At the r2SCAN meta-GGA level, RbNaPdF6 (space group P312) shows an occupation n_4p per Rb atom of 6.0, a VBM-referenced center of mass of the occupied Rb 4p partial DOS of -7.27 eV, an occupation n_4d per Pd atom of 7.5, a VBM-referenced center of mass of the occupied Pd 4d partial DOS of -3.11 eV, an occupation n_2p per F atom of 5.6 and a VBM-referenced center of mass of the occupied F 2p partial DOS of -2.32 eV.
At the r2SCAN meta-GGA level, Ca3RhGa3Ge2 (space group #189) shows an occupation n_4s per Ge atom of 1.5, a DOS-weighted average of E − EF over occupied Ge 4s states of -8.16 eV, an occupation n_4p per Ge atom of 3.5 and a DOS-weighted average of E − EF over occupied Ge 4p states of -2.02 eV.
According to r2SCAN meta-GGA, V6Cr5Ge (space group #71) has an occupation n_4p per Ge atom of 3.3 and a DOS-weighted average of E − EF over occupied Ge 4p states of -3.82 eV.
At the r2SCAN meta-GGA level, Eu2RuH6 (space group #225) shows an occupation n_1s per H atom of 1.1 and a VBM-referenced center of mass of the occupied H 1s partial DOS of -5.31 eV.
According to r2SCAN meta-GGA, RuPt8 (space group #139) has an occupation n_4d per Ru atom of 7.0, a DOS-weighted average of E − EF over occupied Ru 4d states of -3.26 eV, an occupation n_5d per Pt atom of 8.9 and a DOS-weighted average of E − EF over occupied Pt 5d states of -3.51 eV.
According to r²SCAN+rVV10, C24H26N6O4 (space group P-1) has an occupation n_2p per C atom of 2.7, a VBM-referenced center of mass of the occupied C 2p partial DOS of -5.27 eV, an occupation n_1s per H atom of 0.7, a VBM-referenced center of mass of the occupied H 1s partial DOS of -5.86 eV, an occupation n_2p per O atom of 4.6 and a VBM-referenced center of mass of the occupied O 2p partial DOS of -3.67 eV.
At the r²SCAN+U level, Mn2ScO6 (space group #162) shows an occupation n_3d per Mn atom of 4.7, a DOS-weighted average of E − EF over occupied Mn 3d states of -4.09 eV, an occupation n_3d per Sc atom of 1.1, a DOS-weighted average of E − EF over occupied Sc 3d states of -3.20 eV, an occupation n_2p per O atom of 4.9 and a DOS-weighted average of E − EF over occupied O 2p states of -2.87 eV.
At the r2SCAN meta-GGA level, AgHf4S8 (space group #166) shows an occupation n_4d per Ag atom of 9.9, a DOS-weighted average of E − EF over occupied Ag 4d states of -4.29 eV, an occupation n_5d per Hf atom of 2.7, an occupation n_3p per S atom of 4.6 and a DOS-weighted average of E − EF over occupied S 3p states of -4.21 eV.
According to r2SCAN meta-GGA, MgPd4Pt4 (space group #139) has an occupation n_4d per Pd atom of 9.3, a DOS-weighted average of E − EF over occupied Pd 4d states of -2.76 eV, an occupation n_5d per Pt atom of 9.0 and a DOS-weighted average of E − EF over occupied Pt 5d states of -3.06 eV.
At the r2SCAN meta-GGA level, ordered Hf3In0.5Ga0.5 (space group #123) shows an occupation n_5d per Hf atom of 3.1, a DOS-weighted average of E − EF over occupied Hf 5d states of -1.68 eV, an occupation n_5s per In atom of 1.0, a DOS-weighted average of E − EF over occupied In 5s states of -6.61 eV, an occupation n_5p per In atom of 2.5 and a DOS-weighted average of E − EF over occupied In 5p states of -2.78 eV.
According to r2SCAN meta-GGA, La3NiGa8Al2 (space group #47) has an occupation n_5d per La atom of 2.1, a DOS-weighted average of E − EF over occupied La 5d states of -2.19 eV, an occupation n_4f per La atom of 0.1, a DOS-weighted average of E − EF over occupied La 4f states of -1.62 eV, an occupation n_3d per Ni atom of 8.9 and a DOS-weighted average of E − EF over occupied Ni 3d states of -2.32 eV.
At the r2SCAN meta-GGA level, Ca6Pd2Ag (space group Immm) shows an occupation n_4d per Pd atom of 9.7, a DOS-weighted average of E − EF over occupied Pd 4d states of -3.01 eV, an occupation n_4d per Ag atom of 9.9 and a DOS-weighted average of E − EF over occupied Ag 4d states of -4.75 eV.
At the r2SCAN meta-GGA level, YRhZn2 (space group #63) shows an occupation n_4d per Y atom of 2.4, a DOS-weighted average of E − EF over occupied Y 4d states of -2.52 eV, an occupation n_4d per Rh atom of 8.7, a DOS-weighted average of E − EF over occupied Rh 4d states of -2.39 eV, an occupation n_3d per Zn atom of 10 and a DOS-weighted average of E − EF over occupied Zn 3d states of -7.29 eV.
According to r2SCAN meta-GGA, Zn2Ge3O8 (space group #12) has an occupation n_2p per O atom of 5.1 and a VBM-referenced center of mass of the occupied O 2p partial DOS of -3.11 eV.
According to r²SCAN+rVV10, Hg3ZrO2F6 (space group #164) has an occupation n_2p per F atom of 5.6 and a VBM-referenced center of mass of the occupied F 2p partial DOS of -3.02 eV.
At the r2SCAN meta-GGA level, Ca3Ni2 (space group #65) shows an occupation n_3d per Ni atom of 9.1 and a DOS-weighted average of E − EF over occupied Ni 3d states of -1.58 eV.